When a random alloy of CuGa0.75B0.25S2 (I-42d) is calculated with HSE06, the computed band gap is 2.5 eV.